First-principles data

| Formula | Space group | Functional | Result |
|---|---|---|---|
| ordered CdTe0.875Se0.125 | F-43m | r2SCAN | powder d_eff 55.3 pm/V; maximum SHG coefficient d for parallel pump and harmonic polarizations 75.5 pm/V; refractive index (RI) 2.725; Miller coefficient 0.209 pm/V |
| ordered Sr2.5Ca0.5AlO4F | Fmm2 | r2SCAN | powder d_eff 0.07 pm/V; maximum SHG coefficient d for parallel pump and harmonic polarizations 0.12 pm/V; Miller coefficient 0.006 pm/V |
| ordered Mg0.5Cd0.5Te0.25Se0.75 | C2 | r2SCAN | powder d_eff 13.4 pm/V; maximum SHG coefficient d for parallel pump and harmonic polarizations 18.5 pm/V; Miller coefficient 0.156 pm/V |
| CsAlF4 | P-62m | r2SCAN | powder d_eff 0.17 pm/V; maximum SHG coefficient d for parallel pump and harmonic polarizations 0.24 pm/V; Miller coefficient 0.133 pm/V |